{"compound": "half-Heusler ErNiSb", "method": "WC", "remark": "other calculations of this phase find no net moment", "magnetic moment per formula unit [μB]": 2.83}